Within DFT (r2SCAN), Sr₂Ir₃Sb₄ (space group Fmmm) is found to have a reflectance at 450 nm of 52 %, a reflectance at 550 nm of 47 %, a reflectance at 633 nm of 48 % and a reflectance at 650 nm of 47 %.
In(SeO₃)(OH) (space group P1̄) was studied in DFT (r2SCAN), where its Se 4p orbital occupancy per atom equals 2.1, its DOS-weighted average of E − E_VBM over occupied Se 4p states equals -4.58 eV, its O 2p orbital occupancy per atom equals 4.9 and its DOS-weighted average of E − E_VBM over occupied O 2p states equals -2.50 eV.
ThU₃C₄ (010) (space group Cmmm) was studied in RPBE, where its ΔE_N (RPBE) equals -1.50 eV.
Within r²SCAN+rVV10, Fm-3m NiSi2(111) on Fd-3m C(111) is found to have a minimum interfacial distance of 1.93 Å.
Within DFT (r2SCAN), VAsO5 (space group C2) is found to have a calculated band gap Eg of 1.30 eV.
Within DFT (r2SCAN), ordered RhSn₀.₂₅Ge₀.₇₅ (space group Pm) is found to have a bulk modulus of 146 GPa.
Within DFT (r2SCAN), YbRhF₆ (space group Fm3̄m) is found to have a net magnetic moment μ of 0.12 μB per atom.
KNp₂Cl₈ (space group P1̄) was studied in r²SCAN+U, where its average volume per atom equals 26.1 Å³/atom.
Within hybrid DFT (HSE06), LiCdCoF₆ (space group C2/c) is found to have a magnitude of the largest Co magnetic moment within atomic spheres of 3.21 Bohr magnetons and a magnitude of the largest F magnetic moment within atomic spheres of 0.11 Bohr magnetons.
TaSi3C2Ge2 (space group P-4m2) was studied in hybrid DFT (HSE06) (remark: doubtful: it includes the strain energy of another functional's geometry), where its E_form equals 0.18 eV atom⁻¹.
Ba₃SrCa₂S₆ (space group C2/m) was studied in r²SCAN+rVV10, where its elastic constant C11 equals 89.1 GPa, its elastic constant C12 equals 28.5 GPa, its elastic constant C13 equals 36.5 GPa, its elastic constant C22 equals 89.0 GPa, its elastic constant C23 equals 36.5 GPa and its elastic constant C33 equals 88.1 GPa.
Within r²SCAN+rVV10, a film of hexagonal AuSn (0001) on trigonal Ti₂O (0001), lattice match 2 is found to have an interface separation energy of 3.05 J/m², a minimum interfacial distance of 2.64 Å and a ΔΦ (AuSn relative to Ti₂O) of -0.459 eV.
CeMnBr₆ (space group P3̄1m) was studied in r²SCAN+U+rVV10, where its μ_Ce equals 0.09 Bohr magnetons and its μ_Mn equals 4.53 Bohr magnetons.
Cu₂B₂S₃Se (space group C2) (+1% biaxial strain in the (001) plane) was studied in hybrid DFT (HSE06), where its calculated min. direct gap equals 2.629 eV.
Ga2S2Te (space group I41md) was studied in optPBE-vdW, where its average volume per atom equals 26.7 Å³/atom.
Within DFT (r2SCAN), Sm₃Si₆N₁₁ (space group P4bm) (remark: signs depend on the cell's orientation) is found to have a linear electro-optic coefficient r13 of -1.90 pm/V, a linear electro-optic coefficient r33 of -1.16 pm/V and a linear electro-optic coefficient r51 of -0.63 pm/V.
HfTi3C4 (space group R-3m) was studied in DFT (r2SCAN), where its E_form equals -0.97 eV atom⁻¹.
NiAs-type ScTe (space group P63/mmc) (+3% uniaxial strain along [11-20]) was studied in PET-MAD-S 1.6 (machine-learned potential), where its average volume per atom equals 26.1 Å³/atom.
Within DFT-PBEsol, Ga5Al2Sb7 (space group I-4m2) is found to have an average volume per atom of 28.8 Å³/atom.
AgGa₂Se₄ (space group I4̄) was studied in r²SCAN+rVV10, where its g(EF) equals 0.75 per eV per atom.
Pt₂TiIn (space group Pmmn) was studied in DFT (r2SCAN), where its bulk modulus equals 186 GPa.
Within SOGGA, a sheet of Ca2MnI6 (space group P-31m) (1 layer) is found to have a largest on-site spin moment of 4.375 Bohr magnetons.
Ba₂Tb₂Cu₂Ti₂O₁₁ (space group P4/mmm) was studied in r²SCAN shifted to the HSE06 gap, where its ordinary refractive index at 589 nm equals 2.45 and its RI at 589 nm (along c) equals 2.14.
TaSi₂ (space group Fddd) was studied in HISS, where its wavenumber of the lowest-lying optical phonon at the Brillouin zone centre (negative if imaginary) equals 160.2 1/cm.